Computed values

| Compound | Space group | Functional | HSE06 direct–fundamental gap difference including SOC [eV] | HSE06 energy gap without minus with spin-orbit interaction [eV] |
|---|---|---|---|---|
| thorium hafnium nitride (ThHf2N4) | Cmcm | HSE06 with spin-orbit coupling | 0.49 | 0.02 |